* SrPb3O4 (space group I4mm): MACE-MPA-0 (machine-learned potential) unit-cell volume (Z = 2) 359.5 Å³, volume per atom 22.47 Å³
* Lu2Nb2O7 (space group Fd-3m): r2SCAN unit-cell volume 1063 Å³, number of formula units Z 8
* La2CoAg (space group P21/m): PBEsol unit-cell volume (8 atoms) 192.7 Å³
* In2PAs (space group P3m1): GFN1-xTB (tight binding) (remark: doubtful: it relaxed to a cell whose proportions differ from the given one's by over 8%) unit-cell volume 318.3 Å³, number of formula units Z 4
* Ag2Cu4Ir (space group Imm2): PBEsol unit-cell volume (14 atoms) 187.1 Å³
* HfWRe (space group Cmcm): r2SCAN unit-cell volume 424.6 Å³, number of atoms in the cell 24
* LaZrZn2 (space group P4/mmm): r2SCAN unit-cell volume 87.68 Å³, number of formula units Z 1
* GaSCl (space group Amm2): SCAN+rVV10 unit-cell volume 151.6 Å³, number of formula units Z 2
* HfTi5N6 (space group C2/m): r2SCAN unit-cell volume (Z = 2) 237.1 Å³, volume per atom 9.880 Å³
* Ni3Pd (space group P-3m1): PET-OMat-S (machine-learned potential) unit-cell volume (Z = 4) 194.0 Å³
* C6H16Al2Cl4N2 (space group P-1): PET-OMAD-S+D3(BJ) (machine-learned potential) unit-cell volume 321.9 Å³, number of atoms in the cell 30
* AlNb2Mo (space group Immm): PBEsol unit-cell volume (8 atoms) 131.8 Å³
* MoAs (space group I41md): SevenNet-0 (machine-learned potential) unit-cell volume 131.4 Å³, number of atoms in the cell 8, volume per atom 16.42 Å³
* ZnB2CSi (space group Pmn21): LDA unit-cell volume 120.3 Å³, number of formula units Z 2
* GeSiO4 (space group P21/c): rigid-ion Morse (force field) unit-cell volume (12 atoms) 106.5 Å³
* Bi3InTe6 (space group P21/m): r2SCAN+rVV10 unit-cell volume 2130 Å³, number of atoms in the cell 60
* ZrTiCo2 (space group Fm-3m): EAM (force field) unit-cell volume 239.9 Å³, number of formula units Z 4, volume per atom 15.00 Å³
* alpha-cristobalite-like CO2: r2SCAN unit-cell volume (12 atoms) 90.47 Å³, volume per atom 7.539 Å³
* TaAl6 (space group I4/mmm): PBEsol unit-cell volume (14 atoms) 227.1 Å³
* LiAgAl2Se4 (space group I-4): HSE06 unit-cell volume (Z = 2) 383.1 Å³
* CaIr2Ga2 (space group P4/mbm): PBEsol unit-cell volume (Z = 2) 160.3 Å³
* La4Ni2CdSn (space group P21/m): r2SCAN unit-cell volume (Z = 2) 450.1 Å³
* NbRh3 (space group Pm-3m): PET-OMATPES (a learned potential that was trained on r2SCAN), at its own relaxed structure and not DFT's unit-cell volume (Z = 1) 58.44 Å³, volume per atom 14.61 Å³
* NaBaHgAs (space group F-43m): HSE06 unit-cell volume (16 atoms) 470.0 Å³, volume per atom 29.37 Å³